BaPdZnIn (space group R3m) by HSE06 -> cell volume (hexagonal axes, 12 atoms) 328.6 Å³, volume per atom 27.39 Å³
VTcCl6 (space group P-31m) by r²SCAN+U+rVV10 -> cell volume 190.6 Å³, number of atoms in the cell 8
SrZrPt2 (space group P4/mmm) by PET-OMat-S (machine-learned potential) -> cell volume (Z = 1) 88.84 Å³
Ba3Mg2As4 (space group C2/m) by r²SCANh -> cell volume (18 atoms) 534.7 Å³
AgMgInSe3 (space group P-4) by r²SCAN+rVV10 -> cell volume 648.2 Å³, number of atoms in the cell 24, volume per atom 27.01 Å³
chalcopyrite magnesium silicon nitride by PBE+D4 -> cell volume (Z = 4) 170.8 Å³
In3Ga3Al2P8 (space group R3m) by r²SCAN -> cell volume (hexagonal axes, 48 atoms) 1072 Å³, volume per atom 22.33 Å³
Sn3CGe2 (space group I-4m2) by LDA -> cell volume 284.7 Å³, number of atoms in the cell 12
KGaPo2 (space group I4/mcm) by PET-MAD-S 1.6 (machine-learned potential) -> cell volume (Z = 4) 550.7 Å³
Mg4CdSe2Te3 (space group R3m) by r²SCAN -> cell volume (hexagonal axes) 931.1 Å³, number of formula units Z 3
NiTi2S2Se2 (space group Cm) by PBEsol -> cell volume 230.0 Å³, number of atoms in the cell 14
CdZn2S3 (space group R3m) by PBEsol -> cell volume (hexagonal axes) 377.0 Å³, number of formula units Z 3
Cd2ZnO2Cl2 (space group C2/m) by HSE06 -> cell volume 250.1 Å³, number of atoms in the cell 14, volume per atom 17.86 Å³
NiHf2GeTe5 (space group R-3m) by r²SCAN+rVV10 -> cell volume (hexagonal axes) 1461 Å³, number of formula units Z 6
NaBaHfNbO6 (space group F-43m) by r²SCAN -> cell volume 537.4 Å³, number of atoms in the cell 40
KMn3O6 (space group P2/m) by r²SCAN -> cell volume (20 atoms) 259.0 Å³